formula, symmetry, method, result
Ni2CuSn2, P3m1, DFT (PBEsol), unit cell volume 77.54 Å³; number of atoms in the cell 5; volume per atom 15.51 Å³
gray antimony (Sb), -, DFT-LDA, unit cell volume (hexagonal axes) 173.3 Å³; number of atoms in the cell 6; volume per atom 28.88 Å³
monoclinic Ti₃Hf₅C₈, "C2/m, #12", DFT (PBEsol), unit cell volume 388.4 Å³; number of formula units Z 2
cubic PdScP, "F-43m, #216", mBEEF, unit cell volume 213.4 Å³; number of formula units Z 4; volume per atom 17.79 Å³
cubic SnTe₂, "Fd-3m, #227", PET-OMat-S (machine-learned potential), unit cell volume 1592 Å³; number of atoms in the cell 48
monoclinic Ti₃SrBa₂O₉, "Pm, #6", MACE-MPA-0+D3(BJ) (machine-learned potential), unit cell volume 190.9 Å³; number of atoms in the cell 15; volume per atom 12.73 Å³
tetragonal Al₂PAs, "P-4m2, #115", GFN1-xTB (tight binding), unit cell volume 85.78 Å³; number of formula units Z 1; volume per atom 21.44 Å³
orthorhombic Sr₃BaO₄, "Cmmm, #65", rev-vdW-DF2, unit cell volume 291.1 Å³; number of formula units Z 2
orthorhombic Cu₂BaTe₂, "Pnma, #62", r2SCAN+rVV10, unit cell volume (20 atoms) 506.6 Å³; volume per atom 25.33 Å³
cubic SrTiO3, Pm-3m, AM05, unit cell volume (5 atoms) 59.45 Å³
LuHgPb, P63/mmc, MACE-MPA-0 (machine-learned potential), unit cell volume 158.3 Å³; number of atoms in the cell 6
orthorhombic GeSiO₄, "Pmn2₁, #31", SevenNet-0+D3(BJ) (machine-learned potential), unit cell volume 104.6 Å³; number of formula units Z 2
trigonal NiTiP₈, "P-31c, #163", r2SCAN meta-GGA, unit cell volume (Z = 2) 304.0 Å³
orthorhombic TiSi₂O₆, "Pbca, #61", r2SCAN meta-GGA, unit cell volume (72 atoms) 1016 Å³
tetragonal Ga₈Pd₄Sr, "I4/mmm, #139", r2SCAN meta-GGA, unit cell volume (Z = 2) 434.5 Å³; volume per atom 16.71 Å³
cubic perovskite GaLaO₃, -, r2SCAN meta-GGA, unit cell volume (5 atoms) 58.35 Å³
PtNb4S8, P63/mmc, r2SCAN meta-GGA, unit cell volume (Z = 2) 473.5 Å³
FeCN2, R-3m, r2SCAN meta-GGA, "unit cell volume (hexagonal axes, 12 atoms) 122.9 Å³; volume per atom 10.24 Å³"
orthorhombic PbSrOSe₂, "Pnma, #62", DFT (PBEsol), unit cell volume (Z = 4) 471.8 Å³
β-GeS₂, -, LAK, unit cell volume 1315 Å³; number of formula units Z 16
α-CuN₃, -, HSE06+D3, unit cell volume 421.1 Å³; number of formula units Z 8
rhombohedral BiInPd₃Se₂, "R-3m, #166", r2SCAN meta-GGA, "unit cell volume (hexagonal axes, Z = 3) 432.6 Å³"
Bi2TeO6, Aea2, DFT (PBEsol), unit cell volume (36 atoms) 486.9 Å³
tetragonal NbHf₂AlO₈, "I-4, #82", PET-OMat-S (machine-learned potential), unit cell volume (24 atoms) 258.4 Å³
orthorhombic FeDy₂N₃, "Immm, #71", DFT (PBEsol), unit cell volume 146.3 Å³; number of atoms in the cell 12
rhombohedral SnSrN₂, "R-3m, #166", r2SCAN+rVV10, unit cell volume (hexagonal axes) 172.0 Å³; number of atoms in the cell 12; volume per atom 14.33 Å³
orthorhombic SnAs₃, "Pmm2, #25", HSE06 hybrid DFT, unit cell volume 89.55 Å³; number of atoms in the cell 4
InSbSe4, P-1, rVV10, unit cell volume (Z = 4) 659.7 Å³
rhombohedral TlLuS₂, "R-3m, #166", PET-MAD-S 1.6 (machine-learned potential), "unit cell volume (hexagonal axes, 12 atoms) 300.0 Å³"
triclinic MoNb₆Ti₂, "P-1, #2", r2SCAN meta-GGA, unit cell volume 157.4 Å³; number of formula units Z 1
orthorhombic B₃NP₂, "Imm2, #44", r2SCAN meta-GGA, unit cell volume (Z = 2) 115.4 Å³
IF, P21/c, rVV10, unit cell volume (16 atoms) 401.9 Å³